First-principles data

When monoclinic In$_2$GaAlSb$_4$ in Cm, #8 is calculated with PET-OMAD-S (machine-learned potential), the cell volume is 506.7 Å³ and the number of formula units Z is 2.

We ran MACE-MPA-0 (machine-learned potential) on AuAg2In3 in Fmm2 and found that its volume of the unit cell (24 atoms) is 527.7 Å³.

When Cu is calculated with PBE, the unit cell volume is 47.51 Å³ and the number of atoms in the cell is 4.

When VIr3 in P63/mmc is calculated with r²SCAN+SOC, the cell volume V is 110.2 Å³ and the number of formula units Z is 2.

We ran MACE-MPA-0 (machine-learned potential) on tetragonal TiCr$_5$Ga$_2$ in P$\bar{4}$m2, #115 and found that its unit-cell volume is 102.1 Å³, its number of formula units Z is 1 and its volume per atom is 12.76 Å³.

When tetragonal ordered Ga$_{0.75}$Al$_{0.25}$P in I$\bar{4}$2m, #121 is calculated with PBEsol, the conventional cell volume (32 atoms) is 645.6 Å³.

We ran r2SCAN on monoclinic In$_3$Te$_2$S$_2$ in C2/m, #12 and found that its unit cell volume is 374.5 Å³, its number of formula units Z is 2 and its volume per atom is 26.75 Å³.

When tetragonal CsAg$_5$Te$_3$ in P4$_2$/mnm, #136 is calculated with r²SCAN-L, the cell volume (36 atoms) is 1021 Å³.

We ran r2SCAN on monoclinic Ba$_3$Th$_2$UN$_6$ in C2/m, #12 and found that its volume of the conventional unit cell is 456.0 Å³, its number of formula units Z is 2 and its volume per atom is 19.00 Å³.

We ran GFN1-xTB (tight binding) on monoclinic In$_4$PAs$_3$ in Pm, #6 and found that its volume of the unit cell is 221.1 Å³ and its number of formula units Z is 1.

When orthorhombic Bi$_2$PbSnO$_6$ in Pmm2, #25 is calculated with LAK, the volume of the unit cell (10 atoms) is 176.1 Å³.

We ran r2SCAN on δ-Ni$_2$Al$_3$ in P$\bar{3}$m1, #164 and found that its unit-cell volume is 67.59 Å³ and its number of atoms in the cell is 5.